Calculated properties

monoclinic C₄H₇BrINSe₂ (Cc, No. 9) by r²SCAN -> me* 6.74 m_0
Cs2CuAuBr2Cl4 (I4/mmm) by r2SCAN+rVV10 -> me* 0.38 m_0
orthorhombic ZnBa₂S₃ (Pnma, No. 62) by r2SCAN, without spin-orbit coupling, over all directions -> me* 0.59 m_0
C2H6CsF2Ga (C2/c) by r2SCAN+rVV10 -> me* 0.56 m_0
monoclinic FeMnNa₂O₄ (P2/m, No. 10) by r2SCAN+U -> me* 1.30 m_0
monoclinic C₈H₄N₂ (P2₁/c, No. 14) by HSE06+D3 (remark: doubtful) -> me* 2.65 m_0
orthorhombic CmSb₃O₉ (Cmcm, No. 63) by r²SCAN -> me* 0.34 m_0
orthorhombic C₅H₄Cl₂N₂O (Pna2₁, No. 33) by r2SCAN+rVV10 -> me* 13.00 m_0